When Cu₃Sn (Pm-3m) is calculated with r2SCAN, the convex hull distance ΔE_hull is 74 meV per atom, the cohesive energy per atom is 3.66 eV per atom, the total DOS at the Fermi energy is 0.27 per eV per atom, the bare Sommerfeld coefficient is 2.56 mJ/(mol K²), the D_calc is 9.15 g/cm^3 and the formation enthalpy with spin-orbit coupling is 0.075 eV per atom. In the lab, Cu3Sn (orthorhombic Cu3Ti type, Pmmn) shows a density of 8.9 g/cm³. In the lab, Cu3Sn (ε) shows a formation enthalpy of -30 kJ/mol.
When Ca3Ni2Si4 (C2/m) is calculated with r2SCAN, the convex hull distance ΔE_hull is 68 meV per atom, the cohesive energy per atom is 4.37 eV per atom, the total DOS at the Fermi energy is 0.44 per eV per atom, the bare Sommerfeld coefficient is 9.27 mJ/(mol K²) and the D_calc is 3.41 g/cm^3.
When V4W3Mo4 (C2/m) is calculated with r2SCAN, the convex hull distance ΔE_hull is 15 meV per atom, the cohesive energy per atom is 6.02 eV per atom, the total DOS at the Fermi energy is 0.51 per eV per atom, the bare Sommerfeld coefficient is 13.3 mJ/(mol K²), the D_calc is 11.6 g/cm^3 and the formation enthalpy with spin-orbit coupling is -0.098 eV per atom.
We ran r2SCAN on Sc₂AsSe (R-3m) and found that its convex hull distance ΔE_hull is 6 meV per atom, its cohesive energy per atom is 5.12 eV per atom, its total DOS at the Fermi energy is 0.42 per eV per atom, its bare Sommerfeld coefficient is 3.96 mJ/(mol K²) and its D_calc is 4.94 g/cm^3.
When BaCaCu2As2 (P-3m1) is calculated with r2SCAN, the convex hull distance ΔE_hull is 3 meV per atom, the cohesive energy per atom is 3.86 eV per atom, the total DOS at the Fermi energy is 0.07 per eV per atom, the bare Sommerfeld coefficient is 1.02 mJ/(mol K²) and the D_calc is 5.64 g/cm^3.
When Sr₆CuAg₃ (P2₁/m) is calculated with r2SCAN, the convex hull distance ΔE_hull is 73 meV per atom, the cohesive energy per atom is 2.45 eV per atom, the total DOS at the Fermi energy is 0.77 per eV per atom, the bare Sommerfeld coefficient is 18.1 mJ/(mol K²) and the D_calc is 4.15 g/cm^3.
We ran r2SCAN on ErCuGe (P63mc) and found that its convex hull distance ΔE_hull is 0.0 meV per atom, its total DOS at the Fermi energy is 0.12 per eV per atom, its bare Sommerfeld coefficient is 0.87 mJ/(mol K²) and its D_calc is 9.24 g/cm^3.
When ScMnCu₄In₂ (P4/mmm) is calculated with r2SCAN, the convex hull distance ΔE_hull is 70 meV per atom, the cohesive energy per atom is 3.64 eV per atom, the total DOS at the Fermi energy is 0.32 per eV per atom, the bare Sommerfeld coefficient is 6.00 mJ/(mol K²) and the D_calc is 7.83 g/cm^3.
When NbPdPt (Cmcm) is calculated with r2SCAN, the convex hull distance ΔE_hull is 0.0 meV per atom, the cohesive energy per atom is 6.06 eV per atom, the total DOS at the Fermi energy is 0.47 per eV per atom, the bare Sommerfeld coefficient is 3.33 mJ/(mol K²), the D_calc is 13.95 g/cm^3 and the formation enthalpy with spin-orbit coupling is -0.644 eV per atom.
When K₂Cu₂OsO₆ (R-3m) is calculated with r2SCAN, the convex hull distance ΔE_hull is 78 meV per atom, the cohesive energy per atom is 4.35 eV per atom, the total DOS at the Fermi energy is 0.05 per eV per atom, the bare Sommerfeld coefficient is 1.4 mJ/(mol K²), the D_calc is 5.33 g/cm^3 and the formation enthalpy with spin-orbit coupling is -1.204 eV per atom.
When ordered Pd₃Sn₀.₇₅Si₀.₂₅ (P4/mmm) is calculated with r2SCAN, the convex hull distance ΔE_hull is 60 meV per atom, the cohesive energy per atom is 4.45 eV per atom, the total DOS at the Fermi energy is 0.23 per eV per atom, the bare Sommerfeld coefficient is 2.20 mJ/(mol K²), the D_calc is 11.08 g/cm^3 and the formation enthalpy with spin-orbit coupling is -0.463 eV per atom.
We ran r2SCAN on Ca₂RhIrO₆ (C2/m) and found that its convex hull distance ΔE_hull is 5 meV per atom, its cohesive energy per atom is 5.30 eV per atom, its total DOS at the Fermi energy is 0.23 per eV per atom, its bare Sommerfeld coefficient is 5.5 mJ/(mol K²), its D_calc is 6.98 g/cm^3 and its formation enthalpy with spin-orbit coupling is -1.929 eV per atom.
When IrPd₈ (I4/mmm) is calculated with r2SCAN, the convex hull distance ΔE_hull is 63 meV per atom, the cohesive energy per atom is 4.37 eV per atom, the total DOS at the Fermi energy is 1.24 per eV per atom, the bare Sommerfeld coefficient is 26.28 mJ/(mol K²), the D_calc is 12.91 g/cm^3 and the formation enthalpy with spin-orbit coupling is 0.054 eV per atom.
When La₂YSnN (P4/mmm) is calculated with r2SCAN+rVV10, the convex hull distance ΔE_hull is 98 meV per atom, the cohesive energy per atom is 5.39 eV per atom, the total DOS at the Fermi energy is 0.67 per eV per atom, the bare Sommerfeld coefficient is 7.95 mJ/(mol K²), the D_calc is 6.64 g/cm^3 and the formation enthalpy with spin-orbit coupling is -1.173 eV per atom.
When Mg₂AgAu₄Sn (R-3m) is calculated with r2SCAN, the convex hull distance ΔE_hull is 59 meV per atom, the cohesive energy per atom is 3.23 eV per atom, the total DOS at the Fermi energy is 0.26 per eV per atom, the bare Sommerfeld coefficient is 4.96 mJ/(mol K²), the D_calc is 12.05 g/cm^3 and the formation enthalpy with spin-orbit coupling is -0.319 eV per atom.
We ran r2SCAN on Au₂Sn (Pnma) and found that its convex hull distance ΔE_hull is 19 meV per atom, its cohesive energy per atom is 3.44 eV per atom, its total DOS at the Fermi energy is 0.33 per eV per atom, its bare Sommerfeld coefficient is 2.31 mJ/(mol K²), its D_calc is 13.64 g/cm^3 and its formation enthalpy with spin-orbit coupling is -0.065 eV per atom.
When Zr₄SiN₂ (Cmcm) is calculated with r2SCAN, the convex hull distance ΔE_hull is 67 meV per atom, the cohesive energy per atom is 6.71 eV per atom, the total DOS at the Fermi energy is 0.42 per eV per atom, the bare Sommerfeld coefficient is 6.93 mJ/(mol K²) and the D_calc is 6.50 g/cm^3.
When LaMg2Rh (Cmcm) is calculated with r2SCAN, the convex hull distance ΔE_hull is 0.0 meV per atom, the cohesive energy per atom is 3.68 eV per atom, the total DOS at the Fermi energy is 0.64 per eV per atom, the bare Sommerfeld coefficient is 6.00 mJ/(mol K²) and the D_calc is 5.21 g/cm^3.
We ran r2SCAN on CrFe₁₄Zn (Cmmm) and found that its convex hull distance ΔE_hull is 35 meV per atom, its cohesive energy per atom is 4.37 eV per atom, its total DOS at the Fermi energy is 0.53 per eV per atom, its bare Sommerfeld coefficient is 20.0 mJ/(mol K²) and its D_calc is 7.85 g/cm^3.
When Ho₅Bi₃ (Pnma) is calculated with r2SCAN+rVV10 (remark: 4f levels left out), the convex hull distance ΔE_hull is 0.0 meV per atom, the total DOS at the Fermi energy is 0.65 per eV per atom, the bare Sommerfeld coefficient is 12.32 mJ/(mol K²), the D_calc is 10.66 g/cm^3 and the formation enthalpy with spin-orbit coupling is -0.831 eV per atom.
When ZrTi₄Mn (C2/m) is calculated with r2SCAN, the convex hull distance ΔE_hull is 52 meV per atom, the cohesive energy per atom is 4.60 eV per atom, the total DOS at the Fermi energy is 0.72 per eV per atom, the bare Sommerfeld coefficient is 10.26 mJ/(mol K²) and the D_calc is 5.56 g/cm^3.
We ran r2SCAN on MgPdBi (F-43m) and found that its convex hull distance ΔE_hull is 0.0 meV per atom, its cohesive energy per atom is 3.20 eV per atom, its total DOS at the Fermi energy is 0.37 per eV per atom, its bare Sommerfeld coefficient is 2.61 mJ/(mol K²), its D_calc is 8.36 g/cm^3 and its formation enthalpy with spin-orbit coupling is -0.465 eV per atom.
When Ag₂Au₃Ga (C2/c) is calculated with r2SCAN, the convex hull distance ΔE_hull is 22 meV per atom, the cohesive energy per atom is 3.24 eV per atom, the total DOS at the Fermi energy is 0.28 per eV per atom, the bare Sommerfeld coefficient is 3.96 mJ/(mol K²), the D_calc is 13.98 g/cm^3 and the formation enthalpy with spin-orbit coupling is -0.105 eV per atom.
When Ca₇Al₁₃ (P-3m1) is calculated with r2SCAN, the convex hull distance ΔE_hull is 9 meV per atom, the cohesive energy per atom is 3.41 eV per atom, the total DOS at the Fermi energy is 0.45 per eV per atom, the bare Sommerfeld coefficient is 21.0 mJ/(mol K²) and the D_calc is 2.37 g/cm^3.